Formula & Space group & System & Method & Remark & Result \\
\hline
tetragonal MgPd6Au2 & No. 136 & - & r2SCAN & - & ε_2 at 3 eV excluding the intraband (Drude) term 10; ε_2 at 5 eV excluding the intraband (Drude) term 5.1 \\
(100) monoclinic Ca3Ag2F8 surface & No. 10 & film 13.3 angstroms in thickness & PBEsol & - & valence band maximum below the vacuum level 5.53 eV \\
ScCoPdZn & F-43m & - & r2SCAN & - & mean Bader effective charge Q_B of Sc 1.55 e; mean Bader effective charge Q_B of Co -0.45 e; mean Bader effective charge Q_B of Pd -1.14 e; mean Bader effective charge Q_B of Zn 0.03 e \\
rhombohedral Bi2Se2S & No. 160 & sulfur-on-selenium antisite defect, Wyckoff position 3a at (0, 0, 0.6), chemical potentials most favourable to the defect & r²SCAN+rVV10 with HSE06 band edges & - & defect formation energy ΔH_D,q (q = +2, E_F = E_V) 0.55 eV; defect formation energy ΔH_D,q (q = 0, E_F = E_V) 0.04 eV \\
Zr3O & R-3c & +2.25% uniaxial strain along [11-20], other dimensions held & HSE06 & - & computed bandgap 0.00 eV \\
orthorhombic C5H2N4 & No. 29 & - & r²SCAN+rVV10 & - & d_NN(H–N) 1.02 angstrom; d_NN(C–N) 1.15 angstrom; minimum C–C interatomic distance 1.40 angstrom \\
cubic V2WMo & No. 225 & at 3 GPa & PBEsol & - & volume per atom 13.9 Å³ per atom \\
monoclinic Sr2EuMgSi2O8 & No. 14 & - & HSE06 & - & computed bandgap 3.06 eV \\
tetragonal Sc2PdCu2 & No. 127 & - & r2SCAN & - & ħω_p (intraband, unscreened) 4.15 eV; lowest of the three principal unscreened plasma energies 3.88 eV; lowest bulk plasmon energy 12.53 eV; localized surface plasmon resonance quality factor −ε_1/ε_2 at 633 nm 0.68; total solar absorptance of an opaque surface 39 %; visible light transmittance of a 10 nm film 43 % \\
Be2PN3 & Cmc21 & - & r2SCAN & without LO-TO splitting & highest phonon wavenumber at q = 0 (without LO–TO splitting) 1026 cm-1 \\
P6222 NbSi2(10-10) on I-42d CuGaSe2(110) & - & - & r²SCAN+rVV10 & this method failed a lab check: work of separation & ideal work of separation 1.55 J m-2 \\
monoclinic IrSnAs & No. 14 & - & r2SCAN & - & average atomic basin volume of iridium from Bader analysis 21.1 Å³; average atomic basin volume of tin from Bader analysis 20.5 Å³; average atomic basin volume of arsenic from Bader analysis 19.3 Å³ \\
orthorhombic LaAmZr2O7 & No. 74 & - & r2SCAN & - & magnetic moment at the Am site 5.39 μ_B \\
La3Te4Br & Pnma & - & r²SCAN with spin–orbit coupling & - & spin-splitting energy ΔE (VB) 0.00 meV; valence-band spin-splitting strength α_v 0.00 eV Å; spin splitting of the conduction band 0.00 meV; spin-splitting parameter α of the conduction band 0.00 eV Å \\
orthorhombic MnB4 & No. 71 & under +4.5% shear between [001] and [100] & LDA & - & N(E) within ~0.2 eV of E_F 0.208 states/eV per atom; spin polarisation near the Fermi level -2.93 %; maximum local spin moment 0.493 μ_B \\
monoclinic BaRuCl6 & No. 15 & calculated at 300 K & r²SCAN+rVV10 & - & κ_lat 0.98 W/mK; isotope-pure lattice thermal conductivity (LTC) 0.98 W/mK; lattice thermal conductivity including grain-boundary scattering (100 nm grains) 0.76 W/mK; thermal diffusivity due to phonons 0.67 mm²/s; C_V per unit volume 1.46 MJ/(m³ K); heat-capacity-weighted anharmonic linewidth-to-frequency ratio in percent 3.8 \\